{"formula": "Sr2La2O5", "sg": "Cmce", "xc": "r²SCAN", "wavenumber of the most intense infrared band [cm-1]": 152, "absolute infrared intensity of the most intense band [km/mol]": 1720, "total IR intensity [km/mol]": 7240, "highest LO frequency of the IR-active modes [cm-1]": 553}
{"formula": "MnPtSe3S", "sg": "Pm", "xc": "r2SCAN+rVV10", "calculated energy gap [eV]": 0.00}
{"formula": "HoPr2Cs3Se6", "sg": "C2/m", "xc": "r2SCAN+rVV10", "electron density-of-states effective mass [m_0]": 1.2, "conduction band effective density of states N_c at 300 K [per cm³]": 3.3e+19, "splitting between the lowest and second-lowest conduction bands [eV]": 0.45, "hole effective mass m_h* [m_0]": 0.83, "density of states effective mass of holes [m_0]": 1.5, "effective valence band density of states (300 K) [per cm³]": 4.7e+19}
{"formula": "amorphous Si78H12O10 at 2.380 g/cm³", "xc": "r2SCAN+rVV10", "remark": "a learned potential made the glass; this method failed its lab check; its conductivities tend to be low", "100 K thermal conductivity by the Allen-Feldman (AF) method [W m-1 K-1]": 0.393, "150 K thermal conductivity by the Allen-Feldman (AF) method [W m-1 K-1]": 0.509, "200 K thermal conductivity by the Allen-Feldman (AF) method [W m-1 K-1]": 0.577, "250 K thermal conductivity by the Allen-Feldman (AF) method [W m-1 K-1]": 0.618, "400 K thermal conductivity by the Allen-Feldman (AF) method [W m-1 K-1]": 0.674, "500 K thermal conductivity by the Allen-Feldman (AF) method [W m-1 K-1]": 0.689}